* Li2Pb2CuB4O10 (C2/c): r2SCAN+U total spin moment 1.00 μB/formula unit
* Sb₂RuFeO₆ (Cm): DFT-PBEsol (remark: another spin order may be lower) total spin moment 4.51 μB/formula unit
* Ta4ZnB (P4/mcc): DFT-r2SCAN total spin moment 0.00 μB/formula unit
* Sc₄B₃Bi (Cmme): DFT-r2SCAN total spin moment 0.25 μB/formula unit
* spinel cadmium ferrite: vdW-DF2 (remark: in its own antiferromagnetic order) total spin moment 0.00 μB/formula unit
* lanthanum cobalt rhodium boride (LaCoRh₂B) (P4/mmm): DFT-r2SCAN total spin moment 0.88 μB/formula unit
* titanium aluminum germanide (TiAlGe) (Cmcm): DFT-r2SCAN total spin moment 0.00 μB/formula unit
* CdSnF6 (R-3): DFT-r2SCAN total spin moment 0.00 μB/formula unit